First-principles data

TaNbF₈ (tantalum niobium fluoride) (space group Cmmm, orthorhombic) was studied in optB86b-vdW, where its excess enthalpy over a mechanical mixture of I4/mmm NbF₄ and I4/mmm TaF₄ equals -26.06 meV per atom.